Simulation summary

Re4Fe2PtPd3 intermetallic (space group P4mm) was studied in GGA-PBEsol, where its unit cell volume (10 atoms) equals 139.3 Å³.
Within r²SCAN, Mn2CuSn2 intermetallic (space group Pmma) is found to have a unit cell volume (Z = 2) of 177.1 Å³.
HgGaAlGeP4 (space group P21) was studied in HSE, where its unit cell volume equals 341.3 Å³, its number of atoms in the cell equals 16 and its volume per atom equals 21.33 Å³.
Within GGA-PBEsol, potassium sodium lanthanum iodide (KNa2LaI6) (space group R3) is found to have a unit cell volume (hexagonal axes) of 1264 Å³ and a number of formula units Z of 3.
rubidium ytterbium chloride (Rb2YbCl4) (space group I4/mmm) was studied in PET-OMat-S (machine-learned potential), where its unit cell volume equals 463.7 Å³, its number of formula units Z equals 2 and its volume per atom equals 33.12 Å³.
Within r²SCAN, Sc3NiIn2 intermetallic (space group P4/mmm) is found to have a unit cell volume (Z = 1) of 121.0 Å³.
SrCu2O2 (space group I41/amd) was studied in r2SCAN+rVV10, where its unit cell volume (Z = 4) equals 287.0 Å³.
Within HSE, CoAg7 intermetallic (space group I4/mmm) is found to have a unit cell volume (Z = 2) of 275.4 Å³.
Within PBE+D3(BJ), In2Ga2SSe3 (space group P3m1) is found to have a unit cell volume of 209.6 Å³ and a number of formula units Z of 1.
Within EAM (force field), MoPt5 (space group Cmmm) is found to have a unit cell volume of 182.5 Å³, a number of formula units Z of 2 and a volume per atom of 15.20 Å³.
vanadium cobalt germanide (VCoGe2) (space group P4/nmm) was studied in GAM, where its unit cell volume (Z = 2) equals 104.6 Å³.
Within MACE-MPA-0 (machine-learned potential), manganese phosphide (Mn5P3) (space group I4/mcm) is found to have a unit cell volume (Z = 4) of 347.6 Å³.
rubidium manganese mercury chloride (Rb2MnHgCl6) (space group Fm-3m) was studied in HSE (remark: not the ground state), where its unit cell volume equals 1119 Å³, its number of atoms in the cell equals 40 and its volume per atom equals 27.98 Å³.
CsCl-type AlFe was studied in GGA-PBEsol, where its unit cell volume (2 atoms) equals 23.06 Å³ and its volume per atom equals 11.53 Å³.
Within SevenNet-0 (machine-learned potential), cobalt oxide (Co2O3) (space group Ia-3) is found to have a unit cell volume (Z = 16) of 748.7 Å³ and a volume per atom of 9.358 Å³.
Within r²SCAN, MgTaPt2 intermetallic (space group P4/mmm) is found to have a unit cell volume of 63.36 Å³ and a number of formula units Z of 1.
Within r²SCAN, WP (space group P-6m2) is found to have a unit cell volume of 29.01 Å³ and a number of formula units Z of 1.
MnCu2SiTe4 (space group I-42m) was studied in r2SCAN+rVV10, where its unit cell volume equals 429.3 Å³ and its number of atoms in the cell equals 16.
Within HSE, ScZrCu2 intermetallic (space group P4mm) is found to have a unit cell volume (Z = 1) of 70.20 Å³.
3C-Ag was studied in r2SCAN0, where its unit cell volume equals 69.76 Å³, its number of atoms in the cell equals 4 and its volume per atom equals 17.44 Å³.
MgSiP2 (space group Pna2_1) was studied in GGA-PBEsol, where its unit cell volume (16 atoms) equals 333.4 Å³.
sodium gallium bromide (NaGaBr4) (space group Cmcm) was studied in PBE+D3(BJ), where its unit cell volume (Z = 4) equals 797.8 Å³.
Within HSEsol, titanium nickel silicide (TiNi2Si2) (space group I4/mmm) is found to have a unit cell volume of 123.5 Å³ and a number of formula units Z of 2.
Within GGA-PBEsol, Cu2GeSe3 (space group Cc) is found to have a unit cell volume of 507.3 Å³, a number of atoms in the cell of 24 and a volume per atom of 21.14 Å³.
CuAg3 intermetallic (space group Pm-3m) was studied in PET-OMAD-S (machine-learned potential), where its unit cell volume (Z = 1) equals 61.43 Å³.
Within r2SCAN+U, KFe3Ti3NbO12 (space group R3) is found to have a unit cell volume (hexagonal axes, 60 atoms) of 646.2 Å³ and a volume per atom of 10.77 Å³.
Within HSE12+SOC, Au2CuSn intermetallic (space group R3m) is found to have a unit cell volume (hexagonal axes, 12 atoms) of 227.0 Å³ and a volume per atom of 18.92 Å³.
corundum Ir2O3 was studied in GGA-PBEsol, where its unit cell volume (hexagonal axes) equals 324.9 Å³ and its number of atoms in the cell equals 30.
ZrSiC2 (space group Cm) was studied in PET-MAD-S 1.6 (machine-learned potential), where its unit cell volume equals 411.5 Å³ and its number of atoms in the cell equals 32.
Within GGA-PBEsol, wurtzite ZnO is found to have a unit cell volume (Z = 2) of 47.44 Å³.
europium ruthenium antimonide (EuRu4Sb12) (space group Im-3) was studied in revPBE+D3, where its unit cell volume (Z = 2) equals 786.1 Å³.
Within r²SCAN, Ca2TiRuO6 (space group P21/c) is found to have a unit cell volume (Z = 2) of 224.8 Å³.